Calculated properties

formula  symmetry  functional  result
MgAg2In  Fm-3m  PET-MAD-S 1.6 (machine-learned potential)  cell volume V (16 atoms) 300.9 Å³
Cd2ClFH4Rb2  I4/mmm  LDA  cell volume V (20 atoms) 335.3 Å³
F7KSc2  Cmmm  PBE  cell volume V 290.2 Å³; number of formula units Z 2
pyrochlore yttrium hafnate  -  r2SCAN+U  cell volume V (Z = 8) 1144 Å³; volume per atom 13.00 Å³